Within r2SCAN+rVV10, Au₆Cs₄S₅ (P31m, trigonal) is found to have a shear modulus of elasticity of 7.1 GPa, a Young's modulus of 18.8 GPa, a Poisson ratio (ν) of 0.32, a density ρ of 6.59 g/cm3, a B of 16.9 GPa and an AU of 1.8.
SrZrAs₂O₈ (P3̄m1, trigonal) was studied in r²SCAN, where its shear modulus of elasticity equals 38.1 GPa, its Young's modulus equals 97.6 GPa, its Poisson ratio (ν) equals 0.28, its density ρ equals 4.15 g/cm3, its B equals 70.4 GPa and its AU equals 1.2.